Computed values

Calculations on Ba5Bi3O [I4/mcm] with r2SCAN+rVV10 yield a vibrational entropy (50 K) of 106.2 J/(mol K), a vibrational entropy (100 K) of 222.3 J/(mol K), a vibrational entropy (200 K) of 362.7 J/(mol K), a vibrational entropy (298 K) of 448.2 J/(mol K), a vibrational entropy (600 K) of 603.0 J/(mol K) and a vibrational entropy (1000 K) of 717.3 J/(mol K).
With r2SCAN+rVV10, we obtain for I-WCu2Se4 a vibrational entropy (50 K) of 37.8 J/(mol K), a vibrational entropy (100 K) of 98.0 J/(mol K), a vibrational entropy (200 K) of 191.8 J/(mol K), a vibrational entropy (298 K) of 255.5 J/(mol K), a vibrational entropy (600 K) of 373.8 J/(mol K) and a vibrational entropy (1000 K) of 462.0 J/(mol K).
With r2SCAN, we obtain for Np3CaK4O12 [Im-3m] a vibrational entropy (50 K) of 46 J/(mol K), a vibrational entropy (100 K) of 162 J/(mol K), a vibrational entropy (200 K) of 374 J/(mol K), a vibrational entropy (298 K) of 532 J/(mol K), a vibrational entropy (600 K) of 850 J/(mol K) and a vibrational entropy (1000 K) of 1098 J/(mol K).
Calculations on NaMn(SCN)3·3H2O [P-3] with r2SCAN+rVV10 yield a vibrational entropy (50 K) of 44 J/(mol K), a vibrational entropy (100 K) of 130 J/(mol K), a vibrational entropy (200 K) of 284 J/(mol K), a vibrational entropy (298 K) of 404 J/(mol K), a vibrational entropy (600 K) of 654 J/(mol K) and a vibrational entropy (1000 K) of 862 J/(mol K).
Calculations on Ti2Ca2BaH14 [I4/mmm] with r2SCAN yield a vibrational entropy (50 K) of 13 J/(mol K), a vibrational entropy (100 K) of 51 J/(mol K), a vibrational entropy (200 K) of 122 J/(mol K), a vibrational entropy (298 K) of 182 J/(mol K), a vibrational entropy (600 K) of 367 J/(mol K) and a vibrational entropy (1000 K) of 560 J/(mol K).
With r2SCAN+rVV10, we obtain for InBiBa2S5 [Cmc21] a vibrational entropy (50 K) of 49.5 J/(mol K), a vibrational entropy (100 K) of 128.7 J/(mol K), a vibrational entropy (200 K) of 250.2 J/(mol K), a vibrational entropy (298 K) of 332.1 J/(mol K), a vibrational entropy (600 K) of 484.2 J/(mol K) and a vibrational entropy (1000 K) of 597.6 J/(mol K).
With r2SCAN, we obtain for Cr2MgAg2O8 [Amm2] a vibrational entropy (50 K) of 47 J/(mol K), a vibrational entropy (100 K) of 117 J/(mol K), a vibrational entropy (200 K) of 234 J/(mol K), a vibrational entropy (298 K) of 324 J/(mol K), a vibrational entropy (600 K) of 515 J/(mol K) and a vibrational entropy (1000 K) of 671 J/(mol K).
With r2SCAN, we obtain for C14 Laves phase Co2Nb a vibrational entropy (50 K) of 7.2 J/(mol K), a vibrational entropy (100 K) of 29.1 J/(mol K), a vibrational entropy (200 K) of 68.1 J/(mol K), a vibrational entropy (298 K) of 95.1 J/(mol K), a vibrational entropy (600 K) of 145.5 J/(mol K) and a vibrational entropy (1000 K) of 183.3 J/(mol K). As measured, Co2Nb (Fd-3m) has a standard entropy of 22 cal/(mol K) (298 K).